DFT results

Q: What does PBEsol give for IrCuAl6 in P4/mmm?
A: The cell volume is 115.1 Å³ and the number of atoms in the cell is 8.

Task: estimate the SevenNet-l3i5 (machine-learned potential) result for CaGeH₆ in No. 148.
Answer: cell volume (hexagonal axes, Z = 3) 268.9 Å³ and volume per atom 11.20 Å³

Q: What does r2SCAN+rVV10 give for ScNbFe4 in F-43m?
A: The unit cell volume (24 atoms) is 333.8 Å³.

Q: What does r²SCAN give for Nb2Ni2SiGe in Imma?
A: The unit cell volume is 332.8 Å³ and the number of formula units Z is 4.

Task: estimate the PBEsol result for AlGaAu₆F₁₂ in No. 166.
Answer: unit cell volume (hexagonal axes) 836.3 Å³, number of formula units Z 3 and volume per atom 13.94 Å³

Task: estimate the optB88-vdW result for cubic perovskite SnCaO₃.
Answer: unit cell volume 67.43 Å³ and number of formula units Z 1

Task: estimate the N12 result for Sc3RuGa2Al3 in P-62m.
Answer: conventional cell volume (Z = 1) 154.5 Å³

Q: What does HSE06 give for Be₃HgS₂Te₂ in No. 156?
A: The volume of the conventional unit cell is 191.4 Å³ and the number of formula units Z is 1.